Computed values

Y4Ag2ZnAl (space group R-3m); r²SCAN; convex hull distance ΔE_hull: 18 meV atom⁻¹; cohesive energy (E_coh): 3.77 eV per atom; electronic density of states at the Fermi level N(EF): 0.62 per eV per atom; γ_bare: 11.68 mJ/(mol K²); ρ: 5.82 g cm⁻³
SrScPt2Ga4 (space group Amm2); r²SCAN; convex hull distance ΔE_hull: 108 meV atom⁻¹; cohesive energy (E_coh): 4.37 eV per atom; electronic density of states at the Fermi level N(EF): 0.49 per eV per atom; γ_bare: 9.28 mJ/(mol K²); ρ: 8.93 g cm⁻³; heat of formation with spin-orbit effects included: -0.790 eV per atom